{"formula": "monoclinic Co₇Sb₂O₁₂", "sg": "C2", "xc": "DFT-HSE06", "largest magnitude of the magnetisation integrated over one Co-centred atomic sphere [μ_B]": 2.60, "largest magnitude of the magnetisation integrated over one O-centred atomic sphere [μ_B]": 0.11}